Simulation summary

With DFT (r2SCAN), we obtain for trigonal La2NiPt3In2 [#156] a bulk modulus B of 80 GPa.
Calculations on Pd5AuSi [P4/mmm] with DFT (r2SCAN) yield a bulk modulus B of 174 GPa.
With DFT (r2SCAN), we obtain for tetragonal Ti6CN2 [#136] a bulk modulus B of 209 GPa.
With DFT (r2SCAN), we obtain for orthorhombic Ca3AlAs3 [#62] a bulk modulus B of 50 GPa.
With DFT-PBEsol, we obtain for tetragonal Sr4CuAuAs2 [#123] a bulk modulus B of 45 GPa.
With DFT (r2SCAN), we obtain for ZrPd2Cu [I4/mmm] a bulk modulus B of 172 GPa.
With DFT (r2SCAN), we obtain for orthorhombic Y6Ir5 [#71] a bulk modulus B of 117 GPa.
Calculations on Bi7Te [P-3m1] with r2SCAN+rVV10 yield a bulk modulus B of 36 GPa.
With DFT (r2SCAN), we obtain for rhombohedral ThNF [#166] a bulk modulus B of 147 GPa.
With DFT-PBEsol, we obtain for Heusler LiAg2Sn a bulk modulus B of 75 GPa.
Calculations on cubic V3NiN [#221] with DFT-PBEsol yield a bulk modulus B of 251 GPa.
With DFT (r2SCAN), we obtain for Na7Mg8Au7HfSn3Sb2O28 [P1] a bulk modulus B of 116 GPa.
Calculations on tetragonal YRuPdSi2 [#119] with DFT (r2SCAN) yield a bulk modulus B of 158 GPa.
Calculations on AgMgInTe3 [Cm] with MACE-MPA-0 (machine-learned potential) yield a bulk modulus B of 34 GPa.
Calculations on YPd2Au3 [Imm2] with DFT (r2SCAN) yield a bulk modulus B of 140 GPa.
Calculations on monoclinic Ag2AuTe5 [#12] with r2SCAN+rVV10 yield a bulk modulus B of 62 GPa.
With r2SCAN+U, we obtain for stoiberite (Cu5V2O10) a bulk modulus B of 58 GPa.
Calculations on Sc4ZrAl5 [P4/mmm] with DFT (r2SCAN) yield a bulk modulus B of 86 GPa.
With DFT (r2SCAN), we obtain for Rh3Sn2Bi [P6/mmm] a bulk modulus B of 142 GPa.
Calculations on monoclinic Ni(NH3)2C2O4 [#12] with r2SCAN+rVV10 yield a bulk modulus B of 28 GPa.
With DFT (r2SCAN), we obtain for orthorhombic MoIr5 [#65] a bulk modulus B of 361 GPa.
Calculations on Ti2ZnN [Cmcm] with DFT (r2SCAN) yield a bulk modulus B of 164 GPa.
Calculations on monoclinic La2Ti4O11 [#4] with DFT (r2SCAN) yield a bulk modulus B of 171 GPa.
Calculations on rhombohedral TiTaVCr3 [#160] with DFT (r2SCAN) yield a bulk modulus B of 224 GPa.